compound, space group, functional, remark, result
Ni₂PdIn, #123, HSE06, doubtful: it relaxed to a cell whose proportions differ from the given one's by over 8%, unit cell volume (Z = 1) 58.83 Å³
PdRh₃Mo₂O₁₂, #35, r²SCAN+U, -, unit cell volume (36 atoms) 387.0 Å³; volume per atom 10.75 Å³
CuMnS₂, #194, MACE-MPA-0 (machine-learned potential), -, unit cell volume (Z = 2) 133.3 Å³
Sc₄AlN₃, #194, r²SCAN, -, unit cell volume (Z = 2) 220.0 Å³; volume per atom 13.75 Å³
CsLi₂Cl₃, #63, PET-MAD-S 1.6 (machine-learned potential), -, unit cell volume 647.0 Å³; number of atoms in the cell 24; volume per atom 26.96 Å³
Zr₂TaS₅Te, #8, r²SCAN+D3(BJ), -, unit cell volume 418.4 Å³; number of atoms in the cell 18
CrWPt₂, #12, HISS, doubtful, unit cell volume (Z = 2) 120.2 Å³; volume per atom 15.03 Å³
AgCuAl₂, #187, PET-OMAD-S (machine-learned potential), -, unit cell volume 58.99 Å³; number of formula units Z 1; volume per atom 14.75 Å³